Calculated properties

compound & symmetry & system & theory & result \\
\hline
PtAg(110) surface & P4/nmm & 3.9 Å film & PBEsol & surface formation energy 1.8 J/m2 \\
SrPd3Rh4O12 & Im-3 & - & r2SCAN & principal component of the electric field gradient at the strontium site 0.00 ×10²¹ V/m²; principal component of the electric field gradient at the rhodium site 5.02 ×10²¹ V/m²; quadrupole asymmetry parameter for rhodium 0.00; principal component of the electric field gradient at the oxygen site -10.2 ×10²¹ V/m²; quadrupole asymmetry parameter for oxygen 0.52; magnitude of the O quadrupole coupling constant 6.29 MHz \\